Computed values

SevenNet-l3i5 (machine-learned potential) gives CoPd3 (Pmmn) a cell volume (Z = 2) of 116.4 Å³.